DFT results

laurionite-type lead hydroxybromide, free holes
functional: r2SCAN+SOC
Seebeck coefficient (1e+18 cm⁻³ doping, 300 K): 640 μV K⁻¹
Seebeck coefficient (1e+19 cm⁻³ doping, 300 K): 442 μV K⁻¹
Seebeck coefficient (1e+20 cm⁻³ doping, 300 K): 248 μV K⁻¹
Seebeck coefficient (1e+21 cm⁻³ doping, 300 K): 81 μV K⁻¹

ZnPtSbO6 in P-31c
functional: r²SCAN
T_C: 121 K
magnetic transition temperature (MFA): 174 K
T_CW: 174 K
magnon bandwidth W: 140 meV